{"compound": "Zr3SiC", "space_group": "Cmcm, orthorhombic", "method": "r²SCAN", "unscreened plasma energy ħω_pl [eV]": 3.8, "rms Fermi velocity √⟨v_F²⟩ [×10⁶ m/s]": 0.43, "spin-summed Fermi-level DOS [per eV per atom]": 0.51, "electron-phonon coupling parameter λep": 0.39, "transport electron-phonon coupling constant": 0.43, "energy below which phonons contribute 50% of the transport coupling constant λtr [meV]": 22}
{"compound": "YCoCuSi2", "space_group": "I-4m2", "method": "r²SCAN", "remark": "metallic, and in good metals electrons carry most of the heat", "K/G": 1.47, "longitudinal sound velocity [km s⁻¹]": 6.53, "transverse sound velocity [km s⁻¹]": 3.91, "average elastic wave velocity vm [km s⁻¹]": 4.32, "θD [K]": 519, "theoretical minimum κL [W/m·K]": 1.3}
{"compound": "PtGeSi", "space_group": "P2_1/c, monoclinic", "method": "r²SCAN", "small-sphere absorption in water over the 400–700 nm range [μm²/μm³]": 16, "small-sphere absorption in water over the 700–1350 nm range [μm²/μm³]": 6.0}
{"compound": "Ba2RaNa4K2O6", "space_group": "P-3m1, trigonal", "method": "r2SCAN+rVV10", "volumetric mass density [g/cm³]": 4.62, "cohesive energy [eV/atom]": 3.85}
{"compound": "Cr3Mn3Ni16Si7", "space_group": "R3m", "method": "r²SCAN", "Mn quadrupolar coupling magnitude [MHz]": 22.4, "highest NQR transition frequency for Mn [MHz]": 6.72}
{"compound": "Mn7C3", "space_group": "Pnma", "method": "r2SCAN+DMFT at 600 K with a fixed double counting, paramagnetic", "DMFT bandgap Eg in the PM phase [eV]": 0.0, "largest single-axis instantaneous local moment from dynamical mean-field theory [Bohr magnetons]": 2.42, "DMFT long-time local moment along one axis in the paramagnetic state, maximum over sites [Bohr magnetons]": 1.23}
{"compound": "Al5Sb3Te3", "space_group": "Pmm2", "method": "r²SCAN", "atomic volume [A^3/atom]": 31}
{"compound": "maricite-type VMgAgO4", "method": "r²SCAN", "electron Fröhlich coupling constant": 4.02, "conduction-band polaron binding energy [meV]": 181, "polaronic electron mass [m0]": 4.5, "hole Fröhlich coupling constant": 6.28, "effective LO phonon energy ħω_LO [meV]": 42}
{"compound": "RaLaMgRuO6", "space_group": "I-4", "system": "99Ru Mössbauer spectrum", "method": "r²SCAN", "ruthenium isomer shift referenced to metallic ruthenium [mm/s]": 0.03, "Ru quadrupole coupling constant [mm/s]": -0.06, "Vzz at the Ru nucleus [×10²¹ V/m²]": -0.77, "EFG asymmetry parameter η at the Ru site": 0.12}
{"compound": "La2Te2S", "space_group": "R-3m, rhombohedral", "system": "(0001) plane strained biaxially by +3%, remaining dimensions unchanged", "method": "PBE0-1/3", "calculated minimum direct band gap [eV]": 3.248}
{"compound": "AuPS2", "space_group": "Pm, monoclinic", "method": "SevenNet-l3i5+D3(BJ) (machine-learned potential)", "remark": "doubtful: it relaxed to a cell whose proportions differ from the given one's by over 8%", "lowest zone-center optical phonon frequency (negative if imaginary) [cm^-1]": 79.34}
{"compound": "Y2PdAl6Si4 (yttrium palladium aluminum silicide)", "space_group": "R-3m, rhombohedral", "method": "r²SCAN", "bulk modulus B0 [GPa]": 90}
{"compound": "La3Pt4In2Ge2 (lanthanum platinum indium germanide)", "space_group": "P-3m1, trigonal", "method": "r²SCAN", "interband imaginary permittivity ε″ at 3 eV": 10, "interband imaginary permittivity ε″ at 5 eV": 7.2}
{"compound": "Ba3Mn2PtO9", "space_group": "R-3m", "method": "r2SCAN+U and HSE06", "highest longitudinal-optic (LO) polar mode frequency [cm^-1]": 737}
{"compound": "Sr4Sb3 (strontium antimonide)", "space_group": "I-43d, cubic", "method": "r2SCAN+rVV10", "G [GPa]": 18.9, "Young's modulus of elasticity [GPa]": 48.3, "Poisson's ratio (μ)": 0.28, "volumetric mass density [g/cm³]": 4.83, "bulk modulus −V(∂P/∂V) [GPa]": 36.3, "universal elastic anisotropy (AU)": 0.53}
{"compound": "intermetallic CaPd5Ga2", "space_group": "Immm, orthorhombic", "method": "r²SCAN", "ωp [eV]": 4.56, "root mean square (RMS) electron velocity on the Fermi surface [×10⁵ m/s]": 7.20, "ρ0 × λ [×10⁻¹⁶ Ω m²]": 17.7, "lowest Drude plasma frequency [eV]": 3.55, "maximum plasma frequency [eV]": 5.53, "ρ × λ (best axis) [×10⁻¹⁶ Ω m²]": 12.7}
{"compound": "intermetallic K2ZnSn", "space_group": "Cmcm, orthorhombic", "method": "r²SCAN", "calculated minimum vertical gap between the valence and conduction bands [eV]": 0.76, "bandgap calculated with spin–orbit coupling (SOC) [eV]": 0.44}
{"compound": "Pb4Sn2Te3Se3", "space_group": "C2/m", "method": "Hartree-Fock", "calculated minimum direct band gap [eV]": 4.545}
{"compound": "LiEu2IrO6 (lithium europium iridium oxide)", "space_group": "P2_1/c, monoclinic", "method": "r²SCAN", "colour parameter L*": 55, "CIELAB a*": -8, "CIELAB chroma C*": 9}
{"compound": "YCr2O6 (yttrium chromium oxide)", "space_group": "P-31m, trigonal", "method": "r2SCAN+U", "4d orbital population per Y atom (occupied states)": 1.0, "barycentre of the filled part of the Y 4d band referenced to the Fermi energy [eV]": -3.85, "3d orbital population per Cr atom (occupied states)": 3.9, "barycentre of the filled part of the Cr 3d band referenced to the Fermi energy [eV]": -3.59, "2p orbital population per O atom (occupied states)": 4.8, "barycentre of the filled part of the O 2p band referenced to the Fermi energy [eV]": -3.36}
{"compound": "C6H6CuN2O4", "space_group": "C2/c, monoclinic", "method": "HSE06", "calculated minimum vertical gap between the valence and conduction bands [eV]": 4.14}
{"compound": "intermetallic Mg5Pt6Al", "space_group": "Immm, orthorhombic", "method": "mBEEF", "near-Fermi-level density of states (DOS, window half-width ≈ 0.4 eV) [states/eV per atom]": 0.221}
{"compound": "SrGaSn", "space_group": "P3m1", "method": "r²SCAN", "mean atoms-in-molecules (AIM) basin volume for Sr [Å3]": 21.2, "mean atoms-in-molecules (AIM) basin volume for Ga [Å3]": 28.0, "mean atoms-in-molecules (AIM) basin volume for Sn [Å3]": 37.3}
{"compound": "Hf2TiIrO8 (hafnium titanium iridium oxide)", "space_group": "Cmm2, orthorhombic", "system": "(100) facet, film thickness 10.0 Å", "method": "r²SCAN", "mean nearest-neighbor separation [angstrom]": 1.948, "z_max − z_min of the slab's atomic positions [angstrom]": 9.253, "shortest nearest-neighbor distance [angstrom]": 1.790}